DFT results

Task: estimate the HSE06 hybrid DFT result for In5Ta5O4(CN2)F20 (Pm) (no spin).
Answer: atomic volume 20 Å³ per atom

Task: estimate the r2SCAN meta-GGA result for ThRh3 (Pm-3m).
Answer: electric field gradient V$_{zz}$ at Th 0.00 ×10²¹ V/m², electric field gradient V$_{zz}$ at Rh -8.48 ×10²¹ V/m² and rhodium electric field gradient (EFG) asymmetry parameter 0.00

Q: What does HSE06 hybrid DFT give for TaAsP (P4/nmm) (remark: doubtful: it includes the strain energy of another functional's geometry)?
A: The E$_f$ is -0.5 eV per atom.

Task: estimate the r2SCAN meta-GGA result for In$_5$Ni$_2$SnSr$_2$ (C2).
Answer: calculated E$_g$ 0.0 eV

Q: What does r2SCAN meta-GGA give for cupromolybdite (Cu$_3$Mo$_2$O$_9$)?
A: The B$_0$ is 56 GPa.

Q: What does r2SCAN meta-GGA give for Hf2NiSn (P21/m)?
A: The L* is 70, the a* value is 5, the yellowness (b*) is 1 and the chroma (C*$_{ab}$) is 5.

Q: What does r2SCAN+rVV10 shifted to the HSE06 gap give for C$_6$H$_{12}$N$_5$NaO$_5$ (P$\bar{1}$)?
A: The refractive index at 589 nm in a direction 24° from the b axis is 1.48, the n (λ = 589 nm, E at 37° to a) is 1.75 and the n (λ = 589 nm, E at 46° to c) is 2.10.

Task: estimate the WC result for MnFe5Pt2 (I4/mmm) (on the lattice of MnFe5Co2).
Answer: calculated E$_g$ 0.0 eV

Q: What does HSE06 hybrid DFT give for Ge incorporated on the Al site in a-AlN (remark: this method missed its lab check in oxides; a learned potential made the glass)?
A: The site-to-site standard deviation of the vertical transition level (0 → +1) relative to the valence band maximum is 0.52 eV, the site-to-site standard deviation of the vertical transition level (0 → -1) relative to the valence band maximum is 0.56 eV and the site-to-site standard deviation of the vertical transition level (-1 → 0) relative to the valence band maximum is 0.43 eV.

Task: estimate the r2SCAN + SOC result for GeHfTe$_4$ (Cmc2$_1$) (remark: The undoped crystal's own electrons and holes change the coefficient by 10 μV/K or more up to 10¹⁸ per cm³ at 600 K and up to 10¹⁹ at 900 K, and the second set's often at heavier doping and lower temperature too. Those values hang on the gap, and on giving electrons and holes the same relaxation time. r2SCAN usually makes a gap too narrow. HSE06 gives these bands a gap of 0.64 eV).
Answer: Seebeck tensor component S$_{aa}$ at 300 K without doping -212 uV/K, Seebeck tensor component S$_{aa}$ at 600 K without doping -147 uV/K, Seebeck tensor component S$_{aa}$ at 900 K without doping -61 uV/K, intrinsic S$_{bb}$(300 K) -54 uV/K, intrinsic S$_{bb}$(600 K) -3 uV/K and intrinsic S$_{bb}$(900 K) 13 uV/K

Q: What does r2SCAN meta-GGA give for the C-on-Sb substitutional defect at the interface of InAs on (001)-oriented GaSb (1.33 × 10¹⁴ atoms per square centimeter)?
A: The site energy when replacing antimony in the interior of GaSb, with the main interface site taken as zero is 0.12 eV, the dopant energy when replacing antimony in the seventh atomic layer on the GaSb side, referenced to the principal interface site is 0.12 eV, the relative energy (substituting for Sb in atomic layer 3 of GaSb, vs. main interface site) is 0.11 eV and the energy on the Sb site in the first atomic layer of GaSb relative to the main interface site is 0.00 eV.

Task: estimate the r2SCAN meta-GGA result for Pr$_5$Sn$_3$ (P6$_3$/mcm).
Answer: mean Bader effective charge Q$_B$ of Pr 1.17 e and mean Bader effective charge Q$_B$ of Sn -1.92 e